Formula, Space group, System, Method, Remark, Result
YNi6P4, P-6m2, -, r2SCAN, -, elastic constant C11 271 GPa; elastic constant C12 139 GPa; elastic constant C13 128 GPa; elastic constant C33 299 GPa; elastic constant C44 65.9 GPa
alpha-quartz-type gallium orthoarsenate, -, "Cl dopant on an O site, 6c site at fractional coordinates (0.1, 0.7, 0.79), growth optimized for forming this defect", r2SCAN with HSE06 band edges, -, defect formation energy with EF halfway between the VBM and CBM 1.13 eV
wurtz-kesterite Ag2ZnSiS4, -, -, r2SCAN, -, V/N 20.9 Å^3/atom
Rb2AgGdCl6, "Fm-3m, cubic", -, r2SCAN+rVV10, -, enthalpy of formation -2.14 eV/atom
Ta2Nb3Ti2, R-3m, -, PET-OMat-S (machine-learned potential), -, enthalpy of formation 0.05 eV/atom
Ti2Zn3Ga3, "Pmmm, orthorhombic", -, r2SCAN, -, elastic constant C11 220 GPa; elastic constant C12 65.2 GPa; elastic constant C13 69.6 GPa; elastic constant C22 217 GPa; elastic constant C23 66.8 GPa; elastic constant C33 222 GPa
K2As3, "Fmmm, orthorhombic", -, r2SCAN with spin–orbit coupling, -, "bandgap (r2SCAN, SOC included) 0.62 eV"
(10-10) ZrFeSb surface, "P63mc, hexagonal", 11.2 Å thick film, HISS, doubtful: it includes the strain energy of another functional's geometry, specific surface energy 1.14 J/m2
monoclinic ZrO2, P21/c, N on O's site next to Nb on Zr's site, r2SCAN, -, Eb (isolated defects minus complex) for (N_O–Nb_Zr) (q = +3) formed from N_O (q = +2) + Nb_Zr (q = +1) -0.27 eV; Eb (isolated defects minus complex) for (N_O–Nb_Zr) (q = 0) formed from N_O (q = -1) + Nb_Zr (q = +1) 0.59 eV; Eb (isolated defects minus complex) for (N_O–Nb_Zr) (q = -1) formed from N_O (q = -1) + Nb_Zr (q = 0) 0.16 eV; Eb (isolated defects minus complex) for (N_O–Nb_Zr) (q = -2) formed from N_O (q = -1) + Nb_Zr (q = -1) -0.17 eV
V2Ru3Zn, P4/mmm, -, r2SCAN, -, ρ0 × λ (∥ c) 184.1 10⁻¹⁶ Ω m²
Tl6ICl5, "C2/m, monoclinic", -, r2SCAN+rVV10, -, energy above the hull (EAH) 42 meV/atom; cohesive energy of the solid 2.94 eV/atom; crystallographic density Dx 6.38 g/cc; formation energy per atom including spin-orbit coupling -1.004 eV/atom
AlSb3Nb4O16, "P1, triclinic", -, r2SCAN50+SOC, doubtful: the cell isn't fully relaxed, calculated band gap 6.00 eV